[r2SCAN] monoclinic CN5Zr6 [C2/m]: formation energy from the elements = -1.8 eV/atom
[r2SCAN] monoclinic Au3KSi2 [C2/m]: colour parameter L* = 75, color coordinate a* = 0.00, CIELAB b* = 6, CIELAB chroma C* = 6
[r2SCAN] LuAuS2 [P63/mmc], (10-10) surface: surface energy γ = 0.5 J/m^2
[r2SCAN with HSE06 band edges] crystalline Ir3Hf on top of a-Al2O3, with 4.5 interfacial O atoms per nm² (remark: a learned potential made the glass; doubtful): Schottky barrier Φ_p = 3.676 eV
[r2SCAN+rVV10 with HSE06 band edges] hexagonal BN, boron vacancy defect: number of unpaired electrons in the +2 charge state = 1, number of unpaired electrons in the +1 charge state = 0.00, number of unpaired electrons in the 0 charge state = 1, number of unpaired electrons in the -1 charge state = 2, number of unpaired electrons in the -2 charge state = 1, number of unpaired electrons in the -3 charge state = 0.00
[r2SCAN] pyrochlore Gd2Ir2O7: one-dimensional rms displacement of Gd atoms at 298 K = 0.074 angstrom, one-dimensional rms displacement of Ir atoms at 298 K = 0.048 angstrom, one-dimensional rms displacement of O atoms at 298 K = 0.072 angstrom
[r2SCAN] orthorhombic Ni4PdPt [Pmmm]: 450 nm reflectance = 68 %, 550 nm reflectance = 71 %, 633 nm reflectance = 71 %, 650 nm reflectance = 72 %
[rVV10] triclinic C20H8I2Mn2O8S2 [P-1]: average volume per atom = 14 Å^3/atom